Simulation summary

Q: What does r2SCAN give for ZnBeO2 (P41212)?
A: The cell volume V is 149.4 Å³, the number of atoms in the cell is 16 and the volume per atom is 9.340 Å³.

Task: estimate the LDA result for In2GaN3 (Cmc21).
Answer: unit cell volume 330.5 Å³ and number of formula units Z 4

Task: estimate the r2SCAN result for CdSn3Nb2O9 (Cm).
Answer: unit cell volume 464.7 Å³, number of formula units Z 2 and volume per atom 15.49 Å³

Task: estimate the r²SCAN+D4 result for Cd2Te3Br4 (P-3m1).
Answer: cell volume V (9 atoms) 283.7 Å³